Calculated properties

- Al2CuIr in P4/mmm: DFT (PBEsol) unit-cell volume 52.57 Å³, number of atoms in the cell 4, volume per atom 13.14 Å³
- InY4Li2Ge4 in C2/m: DFT (r2SCAN) cell volume 470.1 Å³, number of atoms in the cell 22
- Nb2Sr2BaO8 in R-3m: hybrid DFT (HSE06) cell volume V (hexagonal axes) 631.8 Å³, number of atoms in the cell 39
- GaAuSc2 in Fm-3m: DFT (r2SCAN) unit-cell volume 307.8 Å³, number of formula units Z 4